According to DFT (r2SCAN), HfTiMn4 [R3m] has a net magnetization of 0.7 μ_B/atom.